DFT results

Crystal; Symmetry; Functional; ΔH_f [eV/atom]
La3Ge4Br; P-4m2; r²SCAN+rVV10; -1.10